Calculated properties

* rocksalt LaP: rev-vdW-DF2 (remark: doubtful) density of states within about 0.2 eV of the Fermi level 0.110 states/eV per atom
* cubic rubidium silver iridium chloride (Rb2AgIrCl6) (Fm-3m, cubic): r2SCAN+rVV10 density 4.55 g/cm³, energy above competing phases 0 meV/atom, cohesive energy 3.42 eV/atom
* CaCuIn$_2$ (Cmcm): r2SCAN+rVV10 density 6.36 g/cm³, energy above competing phases 38 meV/atom, cohesive energy 3.32 eV/atom, states at Fermi level 0.28 per eV per atom
* K$_2$RuNbO$_6$ (Fmm2): DFT-r2SCAN density 4.59 g/cm³, cohesive energy 5.15 eV/atom